At the DFT-PBEsol level, Sr2GeS4 (P21/m) (remark: without LO-TO splitting) shows a top optical phonon of 407 cm⁻¹.